First-principles data

compound; symmetry; functional; result
IrNiCuAl3; P4mm; PBE; cell volume (Z = 1) 78.34 Å³
tetragonal PbTiO3; -; LDA; "cell volume 60.61 Å³; number of atoms in the cell 5"
Cs3Dy3ZrS8; R-3m; r²SCAN+rVV10; "cell volume (hexagonal axes) 1323 Å³; number of formula units Z 3"
Cu3Ga; Pmmn; PBEsol; cell volume (8 atoms) 97.29 Å³
ZrVMo; P3m1; r2SCAN; cell volume (Z = 1) 51.00 Å³
CaTe; Pm-3m; r2SCAN; "cell volume 60.14 Å³; number of atoms in the cell 2"
Y3PS2; P-3m1; PBEsol; cell volume (6 atoms) 125.6 Å³
TiNbBO; Cmcm; PBE; "cell volume (16 atoms) 171.8 Å³; volume per atom 10.74 Å³"